Computed values

With r2SCAN+rVV10, we obtain for CuLiS (space group Cmme, no. 67) a unit cell volume of 200.3 Å³ and a number of formula units Z of 4. Calculations on Hf2TaPtSi4 (space group Pmm2) with r2SCAN meta-GGA yield a unit cell volume of 129.6 Å³, a number of formula units Z of 1 and a volume per atom of 16.20 Å³.